Computed values

WC gives orthorhombic strontium platinum germanide Sr₂PtGe [Amm2] a mean density of states in a window of roughly ±0.2 eV centred on E_F of 0.601 states/eV per atom and a mean carrier speed at the Fermi energy of 3.576 10⁵ m/s.
WC gives Ni3Al [I4/mmm] a mean density of states in a window of roughly ±0.2 eV centred on E_F of 1.232 states/eV per atom and a mean carrier speed at the Fermi energy of 1.829 10⁵ m/s.
r2SCAN gives the tetragonal V-In compound V₂In (110) surface [I4/mmm] (t_film = 4.5 Å) a mean density of states in a window of roughly ±0.2 eV centred on E_F of 1.077 states/eV per atom.
WC predicts that tetragonal platinum indium phosphide Pt₅InP [P4/mmm] has a mean density of states in a window of roughly ±0.2 eV centred on E_F of 0.184 states/eV per atom.
HSE06 gives cubic Zn₆NSbBi₂ [Fm-3m] (remark: doubtful) a mean density of states in a window of roughly ±0.2 eV centred on E_F of 0.291 states/eV per atom.
MVS predicts that cubic Nb-Mo-Rh compound Nb₂MoRh [Fm-3m] has a mean density of states in a window of roughly ±0.2 eV centred on E_F of 1.060 states/eV per atom and a mean carrier speed at the Fermi energy of 3.535 10⁵ m/s.
BEEF-vdW gives Ti2S2SeTe [P3m1] a mean density of states in a window of roughly ±0.2 eV centred on E_F of 0.447 states/eV per atom, a Hill shear modulus of 14.59 GPa, a VRH-averaged elastic modulus E of 34.87 GPa, an elastic stiffness coefficient c11 of 94.27 GPa, an elastic stiffness coefficient c12 of 20.58 GPa and an elastic stiffness coefficient c13 of 1.70 GPa.
PBEsol predicts that orthorhombic Ir-Cu-Ga-Al compound IrCuGaAl [Cmme] has a mean density of states in a window of roughly ±0.2 eV centred on E_F of 0.089 states/eV per atom, a Hill shear modulus of 89.30 GPa, a VRH-averaged elastic modulus E of 231.7 GPa, a ν_H of 0.297, a v_L (polycrystal) of 5.307 km s⁻¹ and an isotropic aggregate V_S of 2.850 km s⁻¹.
r2SCAN+D3(BJ) gives Hf2NbTe6 [C2/m] a mean density of states in a window of roughly ±0.2 eV centred on E_F of 0.470 states/eV per atom.
PBEsol gives Ba2Ag4InPb3 [P-4m2] a mean density of states in a window of roughly ±0.2 eV centred on E_F of 0.516 states/eV per atom.
LAK gives hexagonal Mo₄GeC₂Sb [P-6m2] a mean density of states in a window of roughly ±0.2 eV centred on E_F of 0.493 states/eV per atom.
LDA predicts that tetragonal U-Ir-Ga compound UIrGa₅ [P4/mmm] (uniaxial strain ε = +1% along [100]) has a mean density of states in a window of roughly ±0.2 eV centred on E_F of 0.627 states/eV per atom.
r2SCAN gives Zr2FeIr [P4/mmm] a mean density of states in a window of roughly ±0.2 eV centred on E_F of 0.713 states/eV per atom, a mean carrier speed at the Fermi energy of 4.316 10⁵ m/s, an electron spin polarization in an energy window around E_F of -8.80 % and a maximum site-projected spin moment of 2.292 μB.
PBEsol gives TaCo2In [Fm-3m] a mean density of states in a window of roughly ±0.2 eV centred on E_F of 0.410 states/eV per atom, a mean carrier speed at the Fermi energy of 2.953 10⁵ m/s, an electron spin polarization in an energy window around E_F of 17.53 %, a Hill shear modulus of 91.50 GPa, a VRH-averaged elastic modulus E of 238.8 GPa and an elastic stiffness coefficient c11 of 288.9 GPa.
rSCAN predicts that tetragonal Zr-Ti-Pd-In compound ZrTiPdIn [P4mm] has a mean density of states in a window of roughly ±0.2 eV centred on E_F of 0.925 states/eV per atom.
HSE03 predicts that orthorhombic Ag-Zn-Al compound Ag₄Zn₂Al [Cmmm] (remark: doubtful) has a mean density of states in a window of roughly ±0.2 eV centred on E_F of 0.260 states/eV per atom.
HSE06 predicts that SrPdGe3 [I4mm] has a mean density of states in a window of roughly ±0.2 eV centred on E_F of 0.322 states/eV per atom, a Hill shear modulus of 27.67 GPa, a VRH-averaged elastic modulus E of 74.28 GPa, an elastic stiffness coefficient c11 of 97.79 GPa, an elastic stiffness coefficient c12 of 65.89 GPa and an elastic stiffness coefficient c13 of 66.16 GPa.
HSE06 predicts that tetragonal Ta-Co-Cu compound Ta₂CoCu [I4/mmm] has a mean density of states in a window of roughly ±0.2 eV centred on E_F of 0.625 states/eV per atom.
LDA predicts that orthorhombic titanium tantalum nickel silicide TiTa₂NiSi₄ [Pmm2] (under 6 GPa) has a mean density of states in a window of roughly ±0.2 eV centred on E_F of 0.679 states/eV per atom.
PBEsol gives a (110)-oriented film of Pt-Pd-Zn compound Pt₄Pd₅Zn₄ (thickness ≈ 14 Å, indices referred to the ordered cell) a mean density of states in a window of roughly ±0.2 eV centred on E_F of 0.620 states/eV per atom.
HSE06 gives a sheet of NbW4S8Se2 [Cm] (2 layers) a mean density of states in a window of roughly ±0.2 eV centred on E_F of 0.192 states/eV per atom.
vdW-DF-cx predicts that L12-ordered CrPt₃ has a mean density of states in a window of roughly ±0.2 eV centred on E_F of 1.193 states/eV per atom, a mean carrier speed at the Fermi energy of 3.267 10⁵ m/s, an electron spin polarization in an energy window around E_F of 56.16 % and a maximum site-projected spin moment of 2.622 μB. When it is measured, the ordered moment is 2.22 μB (for Cr, 300 K, ordered alloy).
r2SCAN+rVV10+SOC predicts that hexagonal hafnium copper germanide HfCuGe [P-6m2] has a mean density of states in a window of roughly ±0.2 eV centred on E_F of 0.397 states/eV per atom.
r2SCAN predicts that cubic strontium ferrate(IV) (biaxially strained by +2% in the (111) plane) has a mean density of states in a window of roughly ±0.2 eV centred on E_F of 0.149 states/eV per atom, an electron spin polarization in an energy window around E_F of 33.19 %, a maximum site-projected spin moment of 3.418 μB and an average in-plane normal stress (+ tensile, − compressive) of 6.617 GPa. In experiments on unstrained SrFeO3 (cubic perovskite, Pm-3m), the ordered moment is 2.7 μB (for Fe, 77 K, stoichiometric, helical order).
HSE06 gives rhombohedral W-Co-Ni-Al compound WCo₂Ni₂Al₅ [R3m] a mean density of states in a window of roughly ±0.2 eV centred on E_F of 0.402 states/eV per atom.
PBEsol predicts that monoclinic zinc tin telluride Zn₃Sn₂Te₅ [C2/m] has a mean density of states in a window of roughly ±0.2 eV centred on E_F of 0.250 states/eV per atom.
HISS gives CoPtNi2Ag4 [I4mm] a mean density of states in a window of roughly ±0.2 eV centred on E_F of 0.276 states/eV per atom, an electron spin polarization in an energy window around E_F of -15.55 % and a maximum site-projected spin moment of 2.604 μB.
r2SCAN predicts that hexagonal ordered Mg₀.₈₇₅Zn₀.₁₂₅ [P-6m2] (remark: doubtful: the k-mesh, or the interpolation on it, may be too coarse) has a mean density of states in a window of roughly ±0.2 eV centred on E_F of 0.273 states/eV per atom.
LDA gives hexagonal palladium platinum germanide PdPtGe [P6₃mc] a mean density of states in a window of roughly ±0.2 eV centred on E_F of 0.341 states/eV per atom.
r2SCAN predicts that the hexagonal lutetium copper silicide LuCuSi (11-20) surface [P6₃/mmc] (t_film = 6.1 Å) has a mean density of states in a window of roughly ±0.2 eV centred on E_F of 0.776 states/eV per atom.
HSE06 gives rhombohedral Ru-Cu-Al compound RuCu₃Al₃ [R3m] a mean density of states in a window of roughly ±0.2 eV centred on E_F of 0.361 states/eV per atom.
LDA predicts that orthorhombic silver palladium oxide Ag₂PdO₂ [Immm] has a mean density of states in a window of roughly ±0.2 eV centred on E_F of 0.188 states/eV per atom.